Simulation summary

HgZnSSe in P3m1 by Stillinger-Weber (force field) -> unit cell volume 191.8 Å³, number of formula units Z 2
Zr3Zn3O in Fd-3m by r2SCAN -> unit cell volume 1764 Å³, number of formula units Z 16